Task: estimate the r2SCAN+rVV10 with HSE06 band edges result for Cr_Sn in AsMgPSn (I2₁2₁2₁, orthorhombic).
Answer: ZPL energy for hole capture by the -1 charge state 1.14 eV, d_FC (hole capture, initial charge state -1) 0.17 eV, mean phonon energy of the q → q + 1 hole-capture transition with q = -1 27 meV, lower bound on the Huang–Rhys factor S for hole capture in charge state -1 6.3, classical barrier for nonradiative hole capture in charge state -1 1.37 eV and emission peak energy for radiative hole capture in charge state -1 0.97 eV

Q: What does PET-OMAD-S (machine-learned potential) give for Ti2Pd3Pt3 (R-3m) (1 + 1 superlattice)?
A: The G_H is 108.6 GPa, the Young's modulus E in the Hill approximation is 278.2 GPa, the Poisson's ratio (Voigt–Reuss–Hill average) is 0.281, the longitudinal sound velocity v_l (polycrystalline) is 5.009 km/s, the speed of sound (shear waves, polycrystal) is 2.765 km/s and the Θ_D (elastic) is 375.2 K.

Task: estimate the N12 result for Ba3Fe3Si2TaO14 (P321) (remark: not the ground state).
Answer: calculated widest gap in the density of states around E_F 0.674 eV and calculated energy gap between occupied and unoccupied states 0.674 eV

Q: What does DFT-r2SCAN give for BaNi₄Sn₂Sr (P-6m2, hexagonal)?
A: The Ba 5p orbital occupancy per atom is 6.0, the centroid of the occupied Ba 5p PDOS (E_F = 0) is -13.95 eV, the Ni 3d orbital occupancy per atom is 9.0, the centroid of the occupied Ni 3d PDOS (E_F = 0) is -1.61 eV, the Sn 5s orbital occupancy per atom is 1.5 and the centroid of the occupied Sn 5s PDOS (E_F = 0) is -8.14 eV.

Task: estimate the Tersoff (force field) result for SiGe (Amm2) (+1.5% shear strain between [100] and [001]).
Answer: lowest zone-center optical phonon frequency (negative if imaginary) 124.6 1/cm

Q: What does r2SCAN+rVV10 give for In2SnBr6 (R3)?
A: The Sn-site V_zz is -8.10 ×10²¹ V/m² and the EFG asymmetry parameter η at the Sn site is 0.00.

Q: What does r2SCAN+rVV10 give for Cs2Se3 (Cmc21)?
A: The Cs-projected ⟨ω_ph⟩ is 58 1/cm and the Se-projected ⟨ω_ph⟩ is 117 1/cm.

Q: What does r2SCAN+rVV10 give for AsFO (Pna2₁, orthorhombic)?
A: The As-site V_zz is -29.4 ×10²¹ V/m², the EFG asymmetry parameter η at the As site is 0.34, the As NQCC (absolute value) is 221 MHz, the highest As NQR frequency is 113 MHz, the O-site V_zz is 11.8 ×10²¹ V/m² and the EFG asymmetry parameter η at the O site is 0.61.

Q: What does r2SCAN with HSE06 band edges give for Cr_Zn in N₃YZn₃ (P6₃/mmc, hexagonal) (4f site at (1/3, 2/3, 0.63))?
A: The donor level (+/0) above E_v is 1.40 eV and the donor level (+/0) below E_c is 0.45 eV.

Q: What does DFT-r2SCAN give for AgAl₄Ga₃S₁₂Tl₂ (P2₁, monoclinic)?
A: The ρ_calc is 3.91 g/cm³, the signed distance to the hull of all other phases (positive above) is 12 meV/atom and the cohesion energy is 3.94 eV per atom.

Task: estimate the DFT-r2SCAN result for La₂N₃Ru (Immm, orthorhombic).
Answer: stiffness coefficient c44 92.7 GPa, stiffness coefficient c55 72.3 GPa and stiffness coefficient c66 66.6 GPa

Q: What does r2SCAN+rVV10 give for ruthenium-99 Mössbauer spectra of C₂₆H₃₄Br₄Ru₂ (P-1, triclinic)?
A: The isomer shift at Ru nuclei with respect to a metallic Ru absorber is -0.68 mm/s, the quadrupole coupling eQV_zz at the Ru site is 0.66 mm/s, the Ru-site V_zz is 8.49 ×10²¹ V/m² and the EFG asymmetry parameter η at the Ru site is 0.64.

Q: What does DFT-r2SCAN give for Ta8Fe (I4/mmm)?
A: The bulk modulus K is 193 GPa.

Q: What does MACE-MPA-0 (machine-learned potential) give for AuGaTe2 (I-42d) (+1.2% uniaxial strain along [110])?
A: The elastic strain energy is 0.572 meV/atom and the uniaxial stress (+ tensile, − compressive) is 0.491 GPa.

In the lab, O2Pr2Se (P-3m1) shows a density of 6.65 g/cm³ (hexagonal).
Task: estimate the DFT-r2SCAN result for O₂Pr₂Se (P-3m1, trigonal) (remark: 4f levels left out).
Answer: formation energy relative to the convex hull 0.0 meV/atom and ρ_calc 6.47 g/cm³

Task: estimate the DFT-HSE06 result for AsCrTe (P2₁3, cubic).
Answer: max. atomic spin moment m_s 3.154 Bohr magnetons

Q: What does r2SCAN + SOC give for electrons as charge carriers in CaGeSe₂ (Pm, monoclinic) (remark: The undoped crystal's own electrons and holes change the coefficient by 10 μV/K or more up to 10¹⁸ per cm³ at 900 K, and the second set's often at heavier doping and lower temperature too. Those values hang on the gap, and on giving electrons and holes the same relaxation time. r2SCAN usually makes a gap too narrow. HSE06 gives these bands a gap of 1.05 eV)?
A: The 900 K Seebeck coefficient when doped to 1e+18 carriers per cubic centimeter is -512 μV K⁻¹, the 900 K Seebeck coefficient when doped to 1e+19 carriers per cubic centimeter is -354 μV K⁻¹ and the 900 K Seebeck coefficient when doped to 1e+20 carriers per cubic centimeter is -180 μV K⁻¹.

Task: estimate the CHGNet 0.3.0+D3(BJ) (machine-learned potential) result for AsISr₂ (R-3m, rhombohedral) (+1.5% uniaxial strain parallel to [1-100]).
Answer: V/N 33.9 Å^3/atom

Q: What does r2SCAN shifted to the HSE06 gap give for FNpSe (P-6m2, hexagonal)?
A: The calculated energy difference ΔE (absorption onset minus band gap) is 0.02 eV, the energy at which direct absorption first reaches 10 per micrometre is 2.81 eV, the coefficient of direct absorption for 589 nm light is 7.8 per μm and the ideal PCE at 0.5 μm absorber thickness (direct transitions only) is 32.1 %.

Q: What does DFT-HSE06 give for C₃₀H₁₈N₄O₆ (P1, triclinic)?
A: The calculated minimum direct band gap is 2.68 eV and the calculated energy gap including spin-orbit interaction is 2.64 eV.

Q: What does r2SCAN+rVV10 give for neptunium-237 Mössbauer spectra of CeK₃Np₂Te₆ (C2/m, monoclinic)?
A: The Np Mössbauer shift δ (w.r.t. NpAl₂) is 25 mm/s.

Task: estimate the r2SCAN+rVV10 result for Si₂₁In₁₁Te₆₈ glass (remark: a learned potential made the glass).
Answer: mean Born charge of In 2.67 e, mean Born charge of Si 1.87 e and mean Born charge of Te -0.99 e

Q: What does r2SCAN+rVV10 give for C₁₀H₁₂N₈S₂Zn (C2/c, monoclinic)?
A: The calculated minimum direct band gap is 4.24 eV.

Task: estimate the DFT-r2SCAN result for RhSnV (F-43m, cubic).
Answer: static ε_r 44.4

Task: estimate the DFT-r2SCAN result for AlC₄Ti₈ (I4/m, tetragonal).
Answer: superconducting gap Δ 0.030 meV, London penetration length 85 nm, ξ 1300 nm, phonon-enhanced Sommerfeld coefficient 24 mJ/(K² mol of formula units), D(E_F) including both spins 0.59 per eV per atom and free-carrier plasma frequency 2.7 eV

Q: What does HSE06 + SOC give for CaGaGe (P6₃/mmc, hexagonal)?
A: The intrinsic thermopower at 300 K is -16 μV K⁻¹, the intrinsic thermopower at 600 K is -32 μV K⁻¹ and the intrinsic thermopower at 900 K is -43 μV K⁻¹.

Q: What does r2SCAN+rVV10 give for rhombohedral RbTbSe₂ (10-14) with a chalcopyrite-type CuPN₂ (101) overlayer?
A: The interfacial work of separation is 1.39 J/m2, the minimum atom–atom distance between film and substrate is 2.27 Å and the interface dipole Δ is 1.00 eV.

Task: estimate the r2SCAN+U result for Cu₂F₆Sr (C2/m, monoclinic).
Answer: Sr-site V_zz -3.82 ×10²¹ V/m², EFG asymmetry parameter η at the Sr site 0.76, Sr NQCC (absolute value) 28.1 MHz, highest Sr NQR frequency 4.47 MHz, Cu-site V_zz -24.6 ×10²¹ V/m² and EFG asymmetry parameter η at the Cu site 0.01

Task: estimate the DFT-r2SCAN result for B₂N₂ScZr₂ (R-3m, rhombohedral) (spin-orbit: if heavy).
Answer: lowest principal resistivity ρ_min at 300 K (phonon scattering only) 10.19 μΩ·cm, resistivity anisotropy ρ_max/ρ_min 2.31, phonon-limited resistivity at 77 K from the Ziman formula (r2SCAN, including any spin-orbit correction) 0.66 μΩ·cm, phonon-limited TCR at 300 K (r2SCAN, including any SOC correction) 0.487 % per K, electron transport relaxation time τ_tr at 300 K (Drude model, r2SCAN, incl. any SOC correction) 17.2 fs and plasma energy ħω_p calculated with r2SCAN, including any SOC shift 4.76 eV

Task: estimate the DFT-r2SCAN result for BeF₆LuRb (P2₁/m, monoclinic).
Answer: formation energy relative to the convex hull 0.0 meV/atom, cohesion energy 5.43 eV per atom and ρ_calc 5.32 g/cm³

Task: estimate the DFT-r2SCAN result for CeTeO5 (C2/c).
Answer: Ce-site V_zz -11.8 ×10²¹ V/m², EFG asymmetry parameter η at the Ce site 0.22, Te-site V_zz 20.3 ×10²¹ V/m² and EFG asymmetry parameter η at the Te site 0.39

Q: What does DFT-r2SCAN give for neutral V_Cu in cubic CuLaO₃ (Cu-rich chemical potentials) (remark: Another defect let the crystal relax to a form that is 16 meV per atom lower, so the crystal is unstable at 0 K, and these numbers are for the undistorted form)?
A: The formation enthalpy is 3.62 eV.